{"formula": "bismuth scandium oxide (BiScO3)", "sg": "R-3", "xc": "DFT-r2SCAN", "hole mass (in the ab plane) [m_e]": 2.1, "hole mass (along c) [m_e]": 1.2}
{"formula": "BiLaO2S", "sg": "P21/m", "xc": "DFT-r2SCAN", "hole mass (at 7° from [101]) [m_e]": 0.48, "hole mass (along b) [m_e]": 3.7, "hole mass (at 17° from [10−1]) [m_e]": 4.4}